First-principles data

crystal, symmetry, case, method, result
CaRhZn, Pnma, "(010) surface, 4.4 Å film", DFT (r2SCAN), density of states within about 0.2 eV of the Fermi energy 0.413 states/eV per atom
BaN2Sn, I-42d, -, DFT (r2SCAN), "square of the largest thickness-shear coupling factor k 19.5 %; largest thin-film piezoelectric coefficient e_31,f 2.11 C/m2; maximum energy harvesting figure of merit 24.7 GPa"
I2O4Sr3Te, Amm2, -, DFT (r2SCAN), hole mass along the b-axis 1.9 mₑ; hole mass along the a-axis 3.5 mₑ; effective hole mass along the crystallographic c axis 29 mₑ
AgCaInMg, F-43m, -, DFT (r2SCAN), "ε′(633 nm) -13; optical dielectric constant (imaginary part, 633 nm) 16"
In2O7P2, P21/c, -, DFT (r2SCAN), hull distance 40 meV atom⁻¹; cohesive energy per atom 4.99 eV/atom; theoretical density 4.15 g/cc
K2O4PmTb, P2/m, -, DFT (r2SCAN), density of states effective mass for electrons 0.95 mₑ; electron effective density of states (Nc) at room temperature 2.3e+19 per cm³; energy distance from the lowest conduction band to the next 0.05 eV; hole effective mass m_h* 2.4 mₑ; hole DOS effective mass 4.4 mₑ; VB effective density of states at room temperature 2.3e+20 per cm³
BiC2Sc4, R-3m, "Ge dopant on a Bi site (Ge_Bi), 1-in-4 replacement", DFT (r2SCAN), density of states within about 0.4 eV of the Fermi energy 0.517 states/eV per atom
Zn2SSe, I-42d, -, DFT (LDA), mean atomic volume 20.5 Å³ per atom